TlAlVF6 (Imma); r2SCAN+U shifted to the HSE06 gap; long-wavelength limit of the optical refractive index n∞ 1.59; high-frequency dielectric constant ε∞ 2.54; RI at 589 nm 1.62; double refraction at long wavelengths 0.013; birefringence Δn at 589 nm 0.019; threshold energy for direct absorption of 1 per micrometer 2.75 eV
C7H3F3O2 (P21/c); r2SCAN+rVV10 shifted to the HSE06 gap; long-wavelength limit of the optical refractive index n∞ 1.75; high-frequency dielectric constant ε∞ 3.05; RI at 589 nm 1.79; double refraction at long wavelengths 0.345; birefringence Δn at 589 nm 0.394; Abbe no. 20
orthorhombic TiP4O12 (Pbcn); r2SCAN shifted to the HSE06 gap; long-wavelength limit of the optical refractive index n∞ 1.65; high-frequency dielectric constant ε∞ 2.72; RI at 589 nm 1.68; double refraction at long wavelengths 0.078; birefringence Δn at 589 nm 0.089; Abbe no. 33
monoclinic C6H3N3O9 (P2_1); r2SCAN+rVV10 shifted to the HSE06 gap; long-wavelength limit of the optical refractive index n∞ 1.92; high-frequency dielectric constant ε∞ 3.68; RI at 589 nm 2.03; double refraction at long wavelengths 0.465; birefringence Δn at 589 nm 0.563; Abbe no. 9.6
trigonal Cs3BiV2O8 (P-3m1); r2SCAN shifted to the HSE06 gap; long-wavelength limit of the optical refractive index n∞ 1.96; high-frequency dielectric constant ε∞ 3.83; RI at 589 nm 2.02; double refraction at long wavelengths 0.005; birefringence Δn at 589 nm 0.012; Abbe no. 23
tetragonal RuOF (P4_2/m); r2SCAN shifted to the HSE06 gap; long-wavelength limit of the optical refractive index n∞ 3.14; high-frequency dielectric constant ε∞ 9.89; RI at 589 nm 2.48; double refraction at long wavelengths 0.172; birefringence Δn at 589 nm 1.107; threshold energy for direct absorption of 1 per micrometer 1.78 eV
monoclinic SrAg2F6 (P2_1/m); r2SCAN shifted to the HSE06 gap; long-wavelength limit of the optical refractive index n∞ 1.77; high-frequency dielectric constant ε∞ 3.14; RI at 589 nm 1.90; double refraction at long wavelengths 0.361; birefringence Δn at 589 nm 0.501; Abbe no. 4.9
rhombohedral BaSrNBr (R3m); r2SCAN+rVV10 shifted to the HSE06 gap; long-wavelength limit of the optical refractive index n∞ 2.21; high-frequency dielectric constant ε∞ 4.90; RI at 589 nm 2.36; double refraction at long wavelengths 0.024; birefringence Δn at 589 nm 0.042; Abbe no. 9.1
orthorhombic TlAg2HgF8 (F222); r2SCAN shifted to the HSE06 gap; long-wavelength limit of the optical refractive index n∞ 1.99; high-frequency dielectric constant ε∞ 3.96; RI at 589 nm 1.42; double refraction at long wavelengths 0.176; birefringence Δn at 589 nm 0.457; threshold energy for direct absorption of 1 per micrometer 1.60 eV
RbLiSeO3·2H2O (P1); r2SCAN shifted to the HSE06 gap; long-wavelength limit of the optical refractive index n∞ 1.58; high-frequency dielectric constant ε∞ 2.50; RI at 589 nm 1.60; double refraction at long wavelengths 0.064; birefringence Δn at 589 nm 0.069; Abbe no. 48
monoclinic AgNpBr6 (C2/m); r2SCAN+rVV10 shifted to the HSE06 gap; long-wavelength limit of the optical refractive index n∞ 2.46; high-frequency dielectric constant ε∞ 6.07; RI at 589 nm 2.03; double refraction at long wavelengths 0.585; birefringence Δn at 589 nm 0.548; threshold energy for direct absorption of 1 per micrometer 1.21 eV
monoclinic Ag(NH3)I (P2_1/m); r2SCAN+rVV10 shifted to the HSE06 gap; long-wavelength limit of the optical refractive index n∞ 2.01; high-frequency dielectric constant ε∞ 4.05; RI at 589 nm 2.08; double refraction at long wavelengths 0.116; birefringence Δn at 589 nm 0.141; Abbe no. 20
monoclinic libethenite (dicopper hydroxide phosphate); r2SCAN shifted to the HSE06 gap; long-wavelength limit of the optical refractive index n∞ 1.78; high-frequency dielectric constant ε∞ 3.18; RI at 589 nm 1.83; double refraction at long wavelengths 0.106; birefringence Δn at 589 nm 0.126; Abbe no. 20
LaCuMgTe3 (P21/m); r2SCAN+rVV10 shifted to the HSE06 gap; long-wavelength limit of the optical refractive index n∞ 3.02; high-frequency dielectric constant ε∞ 9.13; RI at 589 nm 3.57; double refraction at long wavelengths 0.171; birefringence Δn at 589 nm 0.332; threshold energy for direct absorption of 1 per micrometer 1.56 eV
orthorhombic Ca3CrN4 (Pbca); r2SCAN shifted to the HSE06 gap; long-wavelength limit of the optical refractive index n∞ 2.45; high-frequency dielectric constant ε∞ 5.99; RI at 589 nm 2.67; double refraction at long wavelengths 0.065; birefringence Δn at 589 nm 0.080; threshold energy for direct absorption of 1 per micrometer 2.79 eV
hexagonal YTa3Se6 (P6_322); r2SCAN shifted to the HSE06 gap + spin-orbit coupling; long-wavelength limit of the optical refractive index n∞ 3.48; high-frequency dielectric constant ε∞ 12.1; RI at 589 nm 4.16; double refraction at long wavelengths 0.399; birefringence Δn at 589 nm 1.033; threshold energy for direct absorption of 1 per micrometer 1.33 eV
monoclinic Ag2Hg3US6 (C2/m); r2SCAN+rVV10 shifted to the HSE06 gap; long-wavelength limit of the optical refractive index n∞ 3.15; high-frequency dielectric constant ε∞ 9.90; RI at 589 nm 3.38; double refraction at long wavelengths 0.335; birefringence Δn at 589 nm 0.901; threshold energy for direct absorption of 1 per micrometer 1.36 eV
monoclinic BaTaF7 (P2_1/c); r2SCAN shifted to the HSE06 gap; long-wavelength limit of the optical refractive index n∞ 1.50; high-frequency dielectric constant ε∞ 2.25; RI at 589 nm 1.51; double refraction at long wavelengths 0.020; birefringence Δn at 589 nm 0.021; Abbe no. 72
BaAg2SnTeSe3 (P1); r2SCAN+rVV10 shifted to the HSE06 gap; long-wavelength limit of the optical refractive index n∞ 2.76; high-frequency dielectric constant ε∞ 7.63; RI at 589 nm 3.19; double refraction at long wavelengths 0.255; birefringence Δn at 589 nm 0.410; threshold energy for direct absorption of 1 per micrometer 1.74 eV
monoclinic RbNbS6 (Cc); r2SCAN+rVV10 shifted to the HSE06 gap; long-wavelength limit of the optical refractive index n∞ 2.43; high-frequency dielectric constant ε∞ 5.90; RI at 589 nm 2.62; double refraction at long wavelengths 0.196; birefringence Δn at 589 nm 0.237; threshold energy for direct absorption of 1 per micrometer 2.72 eV
Rb2LaPuO6 (Fm-3m); r2SCAN shifted to the HSE06 gap; long-wavelength limit of the optical refractive index n∞ 2.11; high-frequency dielectric constant ε∞ 4.46; RI at 589 nm 2.22; Abbe no. 12; threshold energy for direct absorption of 1 per micrometer 3.38 eV; computed absorption edge offset above Eg 0.12 eV